First-principles data

- SOI2 (space group No. 11), using the SOBr2 cell parameters: r2SCAN+D3(BJ) electron effective mass 1.22 m₀